Computed values

Compound	Method	Remark	Result	lab value
SrTiO3/PbSn0.5Ti0.5O3, coherently strained to (001)-oriented SrTiO3	a dielectric-dependent hybrid+SOC	this method failed a lab check: barrier for electrons	Ec(PbSn0.5Ti0.5O3) - Ec(SrTiO3) 0.315 eV	-
KNbO3/LaGa0.25Sc0.75O3, coherently strained to (001)-oriented SrTiO3	a dielectric-dependent hybrid+SOC	this method failed a lab check: barrier for electrons	Ec(LaGa0.25Sc0.75O3) - Ec(KNbO3) 3.499 eV	-
β-AlGaO3/β-AlIn0.25Ga0.75O3 on β-AlIn0.25Ga0.75O3(−201)	a dielectric-dependent hybrid+SOC	-	Ec(β-AlIn0.25Ga0.75O3) - Ec(β-AlGaO3) -0.176 eV; theoretical Eg(β-AlGaO3) 6.120 eV; theoretical Eg(β-AlIn0.25Ga0.75O3) 5.769 eV	-
Si0.625Ge0.3125Sn0.0625/Si0.75Ge0.125Sn0.125, coherently strained to (001)-oriented Ge	HSE06+SOC	-	Ec(Si0.75Ge0.125Sn0.125) - Ec(Si0.625Ge0.3125Sn0.0625) -0.021 eV; Ev(Si0.625Ge0.3125Sn0.0625) - Ev(Si0.75Ge0.125Sn0.125) 0.015 eV; theoretical Eg(Si0.625Ge0.3125Sn0.0625) 0.690 eV; theoretical Eg(Si0.75Ge0.125Sn0.125) 0.684 eV	-
Hg0.3125Zn0.6875Se0.6875Te0.3125/Hg0.1875Zn0.75Cd0.0625Te, coherently strained to (001)-oriented CdSe0.875Te0.125	HSE06+SOC	-	Ec(Hg0.1875Zn0.75Cd0.0625Te) - Ec(Hg0.3125Zn0.6875Se0.6875Te0.3125) 0.726 eV; Ev(Hg0.3125Zn0.6875Se0.6875Te0.3125) - Ev(Hg0.1875Zn0.75Cd0.0625Te) -0.210 eV; theoretical Eg(Hg0.3125Zn0.6875Se0.6875Te0.3125) 0.857 eV; theoretical Eg(Hg0.1875Zn0.75Cd0.0625Te) 1.373 eV	-
Ba0.5Pb0.5Zr0.25Sn0.75O3/LaLuO3, coherently strained to (001)-oriented Ba0.5Pb0.5Zr0.25Sn0.75O3	a dielectric-dependent hybrid+SOC	this method failed a lab check: barrier for electrons	Ec(LaLuO3) - Ec(Ba0.5Pb0.5Zr0.25Sn0.75O3) 2.683 eV	-
Zn0.9375Cd0.0625Te/Cd0.0625Mg0.9375Se on InP(001)	HSE06+SOC	-	Ec(Cd0.0625Mg0.9375Se) - Ec(Zn0.9375Cd0.0625Te) -0.475 eV; Ev(Zn0.9375Cd0.0625Te) - Ev(Cd0.0625Mg0.9375Se) 1.867 eV; theoretical Eg(Zn0.9375Cd0.0625Te) 1.930 eV; theoretical Eg(Cd0.0625Mg0.9375Se) 3.323 eV	-
Ge/Si0.6875Ge0.3125, coherently strained to (001)-oriented Si0.5Ge0.5	HSE06+SOC	-	Ec(Si0.6875Ge0.3125) - Ec(Ge) -0.421 eV; Ev(Ge) - Ev(Si0.6875Ge0.3125) 0.633 eV; theoretical Eg(Ge) 0.681 eV; theoretical Eg(Si0.6875Ge0.3125) 0.893 eV	-
Zn0.75Cd0.25S0.5Se0.5/GaAs, coherently strained to (110)-oriented GaAs	HSE06+SOC	this method failed a lab check: barrier for electrons	Ec(GaAs) - Ec(Zn0.75Cd0.25S0.5Se0.5) 0.137 eV	-
β-In0.25Ga1.75O3/β-Al0.75In0.25GaO3, coherently strained to (001)-oriented β-Ga2O3	a dielectric-dependent hybrid+SOC	-	Ec(β-Al0.75In0.25GaO3) - Ec(β-In0.25Ga1.75O3) 0.598 eV; theoretical Eg(β-In0.25Ga1.75O3) 4.863 eV; theoretical Eg(β-Al0.75In0.25GaO3) 5.496 eV	-
GaAs/In0.125Al0.1875Ga0.6875As, coherently strained to (001)-oriented GaAs	HSE06+SOC	-	Ec(In0.125Al0.1875Ga0.6875As) - Ec(GaAs) 0.032 eV; Ev(GaAs) - Ev(In0.125Al0.1875Ga0.6875As) 0.047 eV; theoretical Eg(GaAs) 1.304 eV; theoretical Eg(In0.125Al0.1875Ga0.6875As) 1.384 eV	-
In0.4375Ga0.5625As/In0.4375Ga0.5625P, coherently strained to (001)-oriented In0.375Al0.625As	HSE06+SOC	-	Ec(In0.4375Ga0.5625P) - Ec(In0.4375Ga0.5625As) 0.517 eV; Ev(In0.4375Ga0.5625As) - Ev(In0.4375Ga0.5625P) 0.287 eV; theoretical Eg(In0.4375Ga0.5625As) 0.719 eV; theoretical Eg(In0.4375Ga0.5625P) 1.52 eV	-
GaP/AlP on GaP(110)	HSE06+SOC	-	Ec(AlP) - Ec(GaP) -0.609 eV; Ev(GaP) - Ev(AlP) 0.584 eV; theoretical Eg(GaP) 2.218 eV; theoretical Eg(AlP) 2.193 eV	the interface of AlP with GaP (zincblende): valence band offset 0.55 eV (GaP's edge is the higher)
GaAs/AlAs0.3125P0.625Sb0.0625 on GaAs(001)	HSE06+SOC	-	Ec(AlAs0.3125P0.625Sb0.0625) - Ec(GaAs) -0.154 eV; Ev(GaAs) - Ev(AlAs0.3125P0.625Sb0.0625) 0.552 eV; theoretical Eg(GaAs) 1.30 eV; theoretical Eg(AlAs0.3125P0.625Sb0.0625) 1.70 eV	-
PbTiO3/LaGaO3, coherently strained to (001)-oriented PbTiO3	a dielectric-dependent hybrid+SOC	this method failed a lab check: barrier for electrons	Ec(LaGaO3) - Ec(PbTiO3) 2.02 eV	-
Zn0.875Mg0.125S0.0625Te0.9375/ZnTe, coherently strained to (001)-oriented GaSb	HSE06+SOC	-	Ec(ZnTe) - Ec(Zn0.875Mg0.125S0.0625Te0.9375) 0.118 eV; Ev(Zn0.875Mg0.125S0.0625Te0.9375) - Ev(ZnTe) -0.130 eV; theoretical Eg(Zn0.875Mg0.125S0.0625Te0.9375) 1.970 eV; theoretical Eg(ZnTe) 1.959 eV	-
CdS/ZnSe0.3125Te0.6875, coherently strained to (110)-oriented InP	HSE06+SOC	-	Ec(ZnSe0.3125Te0.6875) - Ec(CdS) 1.035 eV; Ev(CdS) - Ev(ZnSe0.3125Te0.6875) -1.254 eV; theoretical Eg(CdS) 2.087 eV; theoretical Eg(ZnSe0.3125Te0.6875) 1.868 eV	-
In0.3125Ga0.6875As/In0.875Al0.125P, coherently strained to (001)-oriented In0.3125Ga0.6875As	HSE06+SOC	-	Ec(In0.875Al0.125P) - Ec(In0.3125Ga0.6875As) 0.392 eV; Ev(In0.3125Ga0.6875As) - Ev(In0.875Al0.125P) 0.496 eV; theoretical Eg(In0.3125Ga0.6875As) 0.793 eV; theoretical Eg(In0.875Al0.125P) 1.681 eV	-
SrTiO3/LaAl0.25Sc0.75O3, coherently strained to (001)-oriented K0.5Ag0.5NbO3	a dielectric-dependent hybrid+SOC	this method failed a lab check: barrier for electrons	Ec(LaAl0.25Sc0.75O3) - Ec(SrTiO3) 2.669 eV	-
Cd0.125Mg0.875Te/CdTe, coherently strained to (001)-oriented CdTe	HSE06+SOC	-	Ec(CdTe) - Ec(Cd0.125Mg0.875Te) -0.810 eV; Ev(Cd0.125Mg0.875Te) - Ev(CdTe) -0.563 eV; theoretical Eg(Cd0.125Mg0.875Te) 2.640 eV; theoretical Eg(CdTe) 1.266 eV	-
Hg0.6875Mg0.3125S/CdS0.5Se0.5, coherently strained to (001)-oriented InP	HSE06+SOC	-	Ec(CdS0.5Se0.5) - Ec(Hg0.6875Mg0.3125S) 0.397 eV; Ev(Hg0.6875Mg0.3125S) - Ev(CdS0.5Se0.5) -0.042 eV; theoretical Eg(Hg0.6875Mg0.3125S) 1.300 eV; theoretical Eg(CdS0.5Se0.5) 1.655 eV	-
KNbO3/Sr0.5Pb0.5Hf0.5Sn0.5O3, coherently strained to (001)-oriented KNbO3	a dielectric-dependent hybrid+SOC	this method failed a lab check: barrier for electrons	Ec(Sr0.5Pb0.5Hf0.5Sn0.5O3) - Ec(KNbO3) 1.808 eV	-
In0.125Al0.875As0.375P0.625/In0.375Al0.625As0.25P0.75, coherently strained to (110)-oriented GaAs	HSE06+SOC	-	Ec(In0.375Al0.625As0.25P0.75) - Ec(In0.125Al0.875As0.375P0.625) 0.092 eV; Ev(In0.125Al0.875As0.375P0.625) - Ev(In0.375Al0.625As0.25P0.75) -0.052 eV; theoretical Eg(In0.125Al0.875As0.375P0.625) 2.012 eV; theoretical Eg(In0.375Al0.625As0.25P0.75) 2.052 eV	-
Hg0.6875Zn0.3125Te/Hg0.375Cd0.625Se0.625Te0.375, coherently strained to (110)-oriented CdTe	HSE06+SOC	-	Ec(Hg0.375Cd0.625Se0.625Te0.375) - Ec(Hg0.6875Zn0.3125Te) -0.240 eV; Ev(Hg0.6875Zn0.3125Te) - Ev(Hg0.375Cd0.625Se0.625Te0.375) 0.374 eV; theoretical Eg(Hg0.6875Zn0.3125Te) 0.124 eV; theoretical Eg(Hg0.375Cd0.625Se0.625Te0.375) 0.258 eV	-
Ge/Si0.0625Ge0.9375, coherently strained to (001)-oriented Si0.3125Ge0.6875	HSE06+SOC	-	Ec(Si0.0625Ge0.9375) - Ec(Ge) 0.00859 eV; Ev(Ge) - Ev(Si0.0625Ge0.9375) 0.0650 eV; theoretical Eg(Ge) 0.699 eV; theoretical Eg(Si0.0625Ge0.9375) 0.773 eV	-
Ba0.5Pb0.5SnO3/BaHf0.25Sn0.75O3, coherently strained to (001)-oriented PbSnO3	a dielectric-dependent hybrid+SOC	this method failed a lab check: barrier for electrons	Ec(BaHf0.25Sn0.75O3) - Ec(Ba0.5Pb0.5SnO3) 1.262 eV	-
MgS/MgS0.6875Se0.3125, coherently strained to (110)-oriented GaAs	HSE06+SOC	-	Ec(MgS0.6875Se0.3125) - Ec(MgS) -0.047 eV; Ev(MgS) - Ev(MgS0.6875Se0.3125) -0.493 eV; theoretical Eg(MgS) 4.532 eV; theoretical Eg(MgS0.6875Se0.3125) 3.992 eV	-
Zn0.625Mg0.375S0.625Se0.375/Hg0.5Zn0.5S on Zn0.5625Cd0.4375S(001)	HSE06+SOC	-	Ec(Hg0.5Zn0.5S) - Ec(Zn0.625Mg0.375S0.625Se0.375) -1.292 eV; Ev(Zn0.625Mg0.375S0.625Se0.375) - Ev(Hg0.5Zn0.5S) -0.315 eV; theoretical Eg(Zn0.625Mg0.375S0.625Se0.375) 3.177 eV; theoretical Eg(Hg0.5Zn0.5S) 1.571 eV	-
In0.25Ga0.75Sb/AlSb, coherently strained to (001)-oriented In0.25Ga0.75Sb	HSE06+SOC	-	Ec(AlSb) - Ec(In0.25Ga0.75Sb) 0.677 eV; Ev(In0.25Ga0.75Sb) - Ev(AlSb) 0.458 eV; theoretical Eg(In0.25Ga0.75Sb) 0.320 eV; theoretical Eg(AlSb) 1.455 eV	-
In0.9375Ga0.0625Sb/In0.1875Al0.8125Sb, coherently strained to (110)-oriented In0.5Al0.5Sb	HSE06+SOC	-	Ec(In0.1875Al0.8125Sb) - Ec(In0.9375Ga0.0625Sb) 0.642 eV; theoretical Eg(In0.1875Al0.8125Sb) 1.211 eV	-
Al0.8125Ga0.1875P/AlP, coherently strained to (001)-oriented Al0.6875Ga0.3125P	HSE06+SOC	-	Ec(AlP) - Ec(Al0.8125Ga0.1875P) -0.116 eV; Ev(Al0.8125Ga0.1875P) - Ev(AlP) 0.110 eV; theoretical Eg(Al0.8125Ga0.1875P) 2.243 eV; theoretical Eg(AlP) 2.237 eV	-
In0.8125Ga0.1875As0.3125P0.6875/InP, coherently strained to (110)-oriented InP	HSE06+SOC	-	Ec(InP) - Ec(In0.8125Ga0.1875As0.3125P0.6875) 0.118 eV; Ev(In0.8125Ga0.1875As0.3125P0.6875) - Ev(InP) 0.181 eV; theoretical Eg(In0.8125Ga0.1875As0.3125P0.6875) 1.085 eV; theoretical Eg(InP) 1.384 eV	-